formula, symmetry, system, method, remark, result
Zr₅Mn₄Al, "Pmmm, #47", -, r²SCAN, -, log moment slope with log volume 0.65; hydrostatic bulk modulus 90.5 GPa
Tl3YAc2Se6, C2/m, -, r²SCAN+rVV10, -, energy above hull 31 meV/atom; cohesive energy 4.56 eV/atom; density 7.04 g/cm³; formation energy with spin-orbit coupling -1.579 eV/atom
rock-salt SrS, Fm-3m, "Li on Sr's site, in the growth that favours it most", r²SCAN+rVV10 with HSE06 band edges, -, formation energy with Fermi level at valence band top (charge +1) 1.63 eV; formation energy with Fermi level at valence band top (charge 0) 1.66 eV; formation energy with Fermi level at valence band top (charge -1) 2.29 eV
Ag3Pd5, C2/m, C2/m order with 54% unlike pairs, r²SCAN, -, energy relative to the Imm2 order -0.823 meV/atom
Rh(110) contact to 1L MoS₂, -, -, r²SCAN+rVV10, -, unrelaxed work of separation 1.99 J/m²; spacing 2.12 Å; work function of the contact 4.48 eV
alpha-Zn₃(PO₄)₂, "C2/c, #15", -, r²SCAN, -, lattice thermal conductivity in its best direction at 300 K by the Boltzmann equation in r2SCAN 2.62 W/(m K)
Sr₃Au₃Al₂, "Cmcm, #63", -, r²SCAN, -, interband ε2 (0.5 eV) 70; interband ε2 (0.75 eV) 41; interband ε2 (1 eV) 37; interband ε2 (1.25 eV) 28; interband ε2 (1.5 eV) 25; interband ε2 (2 eV) 14
Mg₃V₂O₈, "Cmce, #64", (001) in-plane biaxial strain of +0.5%, PBEsol, -, lowest optical phonon at the zone centre (negative if imaginary) 136.6 cm⁻¹; mean electronic relative permittivity 3.790; long-wavelength refractive index (mean over directions) 1.947
CuZn2Ta2N5, Cmc21, -, r²SCAN, -, computed band gap 2.0 eV
Li₃Ce₃TiS₈, "R3̄m, #166", -, r²SCAN, -, computed whole band gap of the insulating spin 1.79 eV
Si₀.₇₉Mg₀.₂₁O₁.₃₉₂N₀.₂₆₅ glass, -, -, r²SCAN+rVV10, a learned potential made the glass, density 2.58 g/cm³
bixbyite In₂O₃, "Ia3̄, #206", Ge_In-N_O associate, PBE0, -, binding energy (positive if they attract) (Ge_In(+1) + N_O(+2) → Ge_In–N_O(+3)) 0.42 eV; binding energy (positive if they attract) (Ge_In(+1) + N_O(-1) → Ge_In–N_O(0)) 0.60 eV
CaYCuTe₃, "P2₁/m, #11", p-type transport, r²SCAN + SOC, "The undoped crystal's own electrons and holes change the coefficient by 10 μV/K or more up to 10¹⁸ per cm³ at 600 K and up to 10¹⁹ at 900 K, and the second set's often at heavier doping and lower temperature too. Those values, of which some even have their sign reversed, hang on the gap, and on giving electrons and holes the same relaxation time. r2SCAN usually makes a gap too narrow. HSE06 gives these bands a gap of 0.92 eV", Seebeck coefficient at 600 K (doping 1e+18 per cm³) 356 μV/K; Seebeck coefficient at 600 K (doping 1e+19 per cm³) 381 μV/K; Seebeck coefficient at 600 K (doping 1e+20 per cm³) 198 μV/K; Seebeck coefficient at 600 K (doping 1e+21 per cm³) 48 μV/K
Ba₃WO₆, "I4₁/a, #88", temperature: 300, r²SCAN+U, -, lattice thermal conductivity in its best direction at 300 K by the Boltzmann equation in r2SCAN+U 0.89 W/(m K); mean lattice thermal conductivity with one isotope of each element at 300 K by the Boltzmann equation in r2SCAN+U 0.85 W/(m K); share of the heat-carrying phonons' scattering that is by four-phonon collisions at 300 K by the Boltzmann equation in r2SCAN+U 13.8 %; free path beyond which half of the heat is carried at 300 K by the Boltzmann equation in r2SCAN+U 11.4 nm; lattice thermal conductivity along a at 300 K by the Boltzmann equation in r2SCAN+U 0.89 W/(m K); lattice thermal conductivity along b at 300 K by the Boltzmann equation in r2SCAN+U 0.89 W/(m K)
wurtzite HgTe, "P6₃mc, #186", -, r²SCAN+rVV10, -, reflectance (450 nm) 41 %; reflectance (550 nm) 35 %; reflectance (633 nm) 35 %; reflectance (650 nm) 35 %
GaAlAs₂O₈, "P1̄, #2", -, "r²SCAN+rVV10, averaged at 300 K", -, mean hole mass 4.46 mₑ
Ag₂Zn, "C2/m, #12", -, r²SCAN, "metallic, and in good metals electrons carry most of the heat", bulk over shear modulus 4.34; longitudinal sound speed 3.75 km/s; transverse sound speed 1.57 km/s; mean sound speed 1.78 km/s; Debye temperature 210 K; minimum lattice thermal conductivity 0.60 W/(m K)
I4/mmm In(001) on Fm-3m KBr(100), -, -, r²SCAN+rVV10, this method failed a lab check: work of separation, work of separation 0.253 J/m²
Li₂NiO₃, "C2/m, #12", -, r²SCAN+U, -, shear modulus 91.9 GPa; Young's modulus 224 GPa; Poisson ratio 0.22; density 4.24 g/cm³; hydrostatic bulk modulus 132 GPa; universal anisotropy index 0.40
CdBeS2, I-42d, -, r²SCAN, -, vibrational free energy (50 K) 51 meV/atom; vibrational free energy (100 K) 48 meV/atom; vibrational free energy (200 K) 35 meV/atom; vibrational free energy (298 K) 13 meV/atom; vibrational free energy (600 K) -94 meV/atom; vibrational free energy (1000 K) -292 meV/atom
ZnB4Sb3, P1, -, r²SCAN+rVV10, -, density 5.22 g/cm³; energy above competing phases 70 meV/atom; cohesive energy 4.36 eV/atom; states at Fermi level 0.05 per eV per atom
Pd₅AuAg₂, "P2/m, #10", -, EAM (force field), -, volume 16 Å³ per atom
LiHC₂O₂, "P1̄, #2", -, r²SCAN + SOC, -, r2SCAN gap with the coupling 3.59 eV
In2B2AsSb3, Pmm2, -, rev-vdW-DF2, -, computed band gap 0.0 eV